Simulation summary

Formula, Symmetry, Case, Functional, Result
D0a AlCu₃ (100) surface, -, "top layer AlCu3, then AlCu3", DFT (r2SCAN), half the trace of the surface stress tensor (tensile positive) 2.8 N/m
Ti₈C₃N₄, C2/m, -, DFT (r2SCAN), atomic volume 10.4 Å^3/atom
In₂CuNi₃Zr₂, P3m1, -, DFT (r2SCAN), perceptual lightness L* 76; a* value -3; b* 0.00; CIELAB chroma C* 3
Ga₂NiCo₂, I4/mmm, "double counting: fixed, bands: r2scan, kelvin: 600", r2SCAN+DMFT at 600 K with a fixed double counting, "spectral weight on magnetic ions normalised to the total at the poorer edge of the DMFT energy gap, assigned 0 if there is no gap or a broad band sets it 0.00 %"